Computed values

| Compound | Symmetry | Theory | Superconducting temperature by anisotropic Eliashberg theory in r2SCAN [K] |
|---|---|---|---|
| Y6As5S | #12 | anisotropic Eliashberg theory in r2SCAN | 0.0 |